Computed values

## La4PdPtN4 (#65)
vdW-DF3-opt2 results
cell volume: 353.8 Å³
number of atoms in the cell: 20
volume per atom: 17.69 Å³

## CaAg2SiS3Se (#1)
PET-OMAD-S (machine-learned potential) results
cell volume: 169.3 Å³
number of atoms in the cell: 8

## BaAg2InSe4 (#121)
r2SCAN+SOC results
cell volume: 438.5 Å³
number of atoms in the cell: 16

## CsCl-type YCu
GGA-PBEsol results
cell volume: 40.13 Å³
number of atoms in the cell: 2

## ZrMoN2 (#123)
MACE-MPA-0 (machine-learned potential) results
cell volume (Z = 1): 45.22 Å³

## epsilon-titanium monoxide
GGA-PBEsol results
cell volume (6 atoms): 60.38 Å³

## Ca4RhGa3 (#25)
r2SCAN meta-GGA results
cell volume (8 atoms): 202.2 Å³
volume per atom: 25.27 Å³

## LaScPtNiZn4 (Amm2)
HISS results
cell volume (16 atoms): 289.7 Å³

## In3Ga5O12 (#230)
r2SCAN meta-GGA results
cell volume: 1776 Å³
number of formula units Z: 8

## Ti3NbV2Bi2 (I4mm)
GGA-PBEsol results
cell volume: 279.7 Å³
number of formula units Z: 2

## In2Ga2SbAs3 (#160)
r2SCAN meta-GGA results
cell volume (hexagonal axes, 24 atoms): 653.5 Å³

## GaAl2P3 (#119)
optB88-vdW results
cell volume (12 atoms): 250.5 Å³

## TiAu4 (#62)
GGA-PBEsol results
cell volume (Z = 4): 331.1 Å³

## Ge2C (I-4m2)
HISS results
cell volume: 176.3 Å³
number of formula units Z: 4

## ecandrewsite (zinc metatitanate)
HSE06 hybrid DFT results
cell volume (hexagonal axes, 30 atoms): 309.4 Å³

## Mg5SSe4 (#139)
r2SCAN meta-GGA results
cell volume: 396.6 Å³
number of atoms in the cell: 20